Compound; Symmetry; Functional; Result
YTlSSe; P6_3mc, #186; r²SCAN; "unit-cell volume 221.4 Å³; number of atoms in the cell 8; volume per atom 27.67 Å³"
Au2Si3Bi; P-1, #2; r²SCAN; "conventional cell volume 1599 Å³; number of formula units Z 12; volume per atom 22.21 Å³"
Ag-In-Sn compound Ag2InSn2; P-1, #2; r²SCAN; conventional cell volume (10 atoms) 236.2 Å³
Mo-Cr compound Mo13Cr3; Amm2, #38; r²SCAN; "unit cell volume 483.5 Å³; number of formula units Z 2; volume per atom 15.11 Å³"
KWO2N; Pma2, #28; r2SCAN+rVV10; "unit cell volume (10 atoms) 123.6 Å³; volume per atom 12.36 Å³"
V-Cr compound VCr; C2/c, #15; HSEsol; "cell volume 93.53 Å³; number of formula units Z 4"
ZnIn4P4Se; R3m, #160; r2SCAN+rVV10; "volume of the conventional unit cell (hexagonal axes, Z = 3) 749.4 Å³; volume per atom 24.98 Å³"
molybdenum copper selenide (MoCu3Se4); P-43m, #215; PET-OMat-S (machine-learned potential); "unit-cell volume (Z = 1) 175.8 Å³; volume per atom 21.98 Å³"